Simulation summary

MS-PBEl run on intermetallic Nb2VMoCr8 in P-4m2 (remark: doubtful: it includes the strain energy of another functional's geometry) finished: energy of mixing from NbVCr4 and NbMoCr4 in the F-43m structure = 0.310 meV/atom